{"compound": "ScRh3C", "space_group": "Pm-3m", "method": "r²SCAN with spin–orbit coupling", "remark": "The undoped crystal's own electrons and holes change the coefficient by 10 μV/K or more up to 10²⁰ per cm³ at 300 K, up to 10²¹ at 600 K and up to 10²¹ at 900 K, and the second set's often at heavier doping and lower temperature too. Those values hang on the overlap, and on giving electrons and holes the same relaxation time. r2SCAN can close a real gap. HSE06 gives these bands no gap", "S_undoped(300 K) [μV K⁻¹]": 2, "S_undoped(600 K) [μV K⁻¹]": 33, "S_undoped(900 K) [μV K⁻¹]": 37}